Simulation summary

At the r2SCAN+rVV10 level, Tl2InSbCl6 (R3) shows a distance to the next valence band of 1.15 eV.